Calculated properties

- Pd4Cu3Ga (space group I4/mmm): rev-vdW-DF2 density of states within about 0.4 eV of the Fermi level 0.274 states/eV per atom
- Sc5GaTe4 (space group I4/m): HSE06 density of states within about 0.4 eV of the Fermi level 0.397 states/eV per atom
- NbMoW6 (space group Pmmm), 1 + 1 superlattice: rev-vdW-DF2 density of states within about 0.4 eV of the Fermi level 0.470 states/eV per atom
- MgZr2In (space group I4/mmm), neutral N interstitial defect, 32-atom cell: LDA density of states within about 0.4 eV of the Fermi level 0.806 states/eV per atom
- BaSrSnGe (space group C2): r2SCAN+rVV10+SOC density of states within about 0.4 eV of the Fermi level 0.367 states/eV per atom
- Ga4N2PAs (space group Pm), Mg dopant on a Ga site (site 1 of 4), 1 in 16: HSE06 density of states within about 0.4 eV of the Fermi level 0.108 states/eV per atom
- orthorhombic PdSn: rMS-RPBEl density of states within about 0.4 eV of the Fermi level 0.258 states/eV per atom
- Pd2ZnIn (space group Fm-3m): r2SCAN+SOC density of states within about 0.4 eV of the Fermi level 0.331 states/eV per atom
- ordered SnSe1.25Te0.75 (space group P3m1): vdW-DF2 density of states within about 0.4 eV of the Fermi level 0.507 states/eV per atom
- Sc5GeSeS4 (space group C2/m), +2.4% biaxial strain in the (010) plane: r2SCAN density of states within about 0.4 eV of the Fermi level 0.237 states/eV per atom, energy relative to the unstrained cell 12.86 meV/atom, mean in-plane stress, positive in tension 3.978 GPa
- 6R-TaSe2 (space group R3m), Y dopant on a Ta site (site 1 of 2), 1 in 8: r2SCAN+rVV10 (remark: doubtful: the cells may differ in a second way, such as a distortion that only some of them made, so their differences needn't come from the stated change) density of states within about 0.4 eV of the Fermi level 0.425 states/eV per atom
- Ti3IrO (space group Cmcm): r2SCAN+rVV10 density of states within about 0.4 eV of the Fermi level 0.629 states/eV per atom
- MoN (space group P63/mmc): HSEsol density of states within about 0.4 eV of the Fermi level 0.289 states/eV per atom
- Sr4Zn (space group Pm-3m), Ga substituting for Zn, 1 in 8: r2SCAN+SOC density of states within about 0.4 eV of the Fermi level 1.252 states/eV per atom
- MgNbPt2 (space group Cmmm): HSE06 density of states within about 0.4 eV of the Fermi level 0.292 states/eV per atom
- Zr5Ga4 (space group P63/mcm), Hf dopant on a Zr site (14-fold site), 1 in 20: HSE06 density of states within about 0.4 eV of the Fermi level 0.693 states/eV per atom